First-principles data

Tm3B5O12 (Pmna), beryllium at the boron position, Wyckoff 8i, x = 0.2, y = 0.47, z = 0.15, growth conditions giving the defect its lowest formation energy
functional: r2SCAN with HSE06 band edges
remark: further charges may be stable
defect formation energy ΔH_D,q (q = 0, E_F = E_V): 1.39 eV
defect formation energy ΔH_D,q (q = -1, E_F = E_V): 2.89 eV